DFT results

Compound & Symmetry & Method & Result \\
\hline
BaSiN2 & Cmce, No. 64 & r2SCAN & unit cell volume (32 atoms) 487.7 Å³ \\
KCuMnS2 & I-4m2, No. 119 & PBEsol & unit cell volume 197.7 Å³; number of formula units Z 2 \\
2H-MoSe2 & - & r2SCAN+D4 & unit-cell volume 127.6 Å³; number of formula units Z 2 \\
TiTaRuAl5 & P4/mmm, No. 123 & SOGGA & unit cell volume 120.6 Å³; number of formula units Z 1 \\
Li3In2 & R-3m, No. 166 & LAK & volume of the unit cell (hexagonal axes, Z = 3) 295.7 Å³ \\
GaAl2N2P & Cm & HSE06 & unit cell volume 163.6 Å³; number of formula units Z 2 \\
MgNb2B6 & P6/mmm, No. 191 & PBEsol & unit-cell volume (Z = 1) 81.45 Å³; volume per atom 9.050 Å³ \\
MgCu2SiSeTe3 & Cm, No. 8 & r2SCAN & volume of the conventional unit cell (Z = 2) 419.7 Å³ \\
SeBr2 & P42/mnm, No. 136 & r2SCAN & unit cell volume (6 atoms) 228.7 Å³; volume per atom 38.12 Å³ \\
Y2AuIn & P4/mmm, No. 123 & PBEsol & unit cell volume (Z = 1) 96.14 Å³ \\
InCuNiSn & Pmn21, No. 31 & LDA & volume of the unit cell 129.4 Å³; number of formula units Z 2 \\
ScB7N8 & Cm, No. 8 & GFN1-xTB (tight binding) & unit-cell volume 290.2 Å³; number of formula units Z 2; volume per atom 9.070 Å³ \\
ScZn4 & I4/mmm, No. 139 & PET-MAD-S 1.6 (machine-learned potential) & unit cell volume 158.8 Å³; number of atoms in the cell 10 \\
Ca2NiCu3Ga4 & P-4m2 & r2SCAN & unit cell volume 171.5 Å³; number of formula units Z 1 \\
MoRu2B4 & Immm, No. 71 & LDA & conventional cell volume (14 atoms) 126.1 Å³; volume per atom 9.011 Å³ \\
Sc3InN4 & P4/mmm, No. 123 & SevenNet-0 (machine-learned potential) & unit cell volume 94.56 Å³; number of formula units Z 1; volume per atom 11.82 Å³ \\